Calculated properties

According to r²SCAN, La2MgIn5 (space group I4/mmm, No. 139) has a principal EFG component V_zz at the La site of 2.02 ×10²¹ V/m², a η of the EFG at La of 0.55, a magnitude of e²qQ/h at the La site of 10.0 MHz, a max. NQR freq. (La) of 2.08 MHz, a principal EFG component V_zz at the Mg site of 0.71 ×10²¹ V/m² and a η of the EFG at Mg of 0.00.